Calculations on KVO2(IO3)2·H2O (space group P212121) with r²SCAN yield an energy above hull of 0.0 meV/atom, a cohesive energy of 3.74 eV/atom, a density of 3.84 g/cm³ and a formation energy with spin-orbit coupling of -1.176 eV/atom.
With r²SCAN, we obtain for Mo1 Nb14 V1 (space group P4/mmm) a cohesive energy of 6.28 eV/atom and a density of 8.51 g/cm³.
With GGA-PBEsol, we obtain for V5Mo7 (space group C2/m) a bulk modulus of 248 GPa.
Calculations on orthorhombic LaTiO3 (space group Pnma) with HSE yield an electronic permittivity of 5.15, a refractive index of 2.27, a birefringence of 0.049, a reflectance below the gap of 0.151 and an electronic polarisability of 8.74 Å³ per formula unit.
Calculations on F on O's site next to a vacancy of O in α-quartz SiO2 (space group P3221) with HSE (remark: the host may rearrange around F_O(0)) yield a binding energy (positive if they attract) (F_O(0) + v_O(0) → F_O–v_O(0)) of 0.67 eV.
Calculations on Fr3 K1 O8 Te2 (space group P-3m1) with r²SCAN yield an energy above hull of 2 meV/atom, a density of 5.54 g/cm³ and a formation energy with spin-orbit coupling of -1.493 eV/atom.
With r2SCAN+D4, we obtain for Au3 Ba1 Si1 (space group R3m) (remark: doubtful: it includes the strain energy of another functional's geometry) an energy relative to the I4mm structure of -19.97 meV/atom.
Calculations on F6 Mn1 Sn1 Tl2 (space group R-3) with r2SCAN+U yield a field gradient Vzz (Tl) of 0.45 ×10²¹ V/m², a field gradient's asymmetry (Tl) of 0.02, a field gradient Vzz (Mn) of -0.52 ×10²¹ V/m², a field gradient's asymmetry (Mn) of 0.00, a quadrupole coupling size (Mn) of 4.19 MHz and a highest NQR line (Mn) of 1.26 MHz.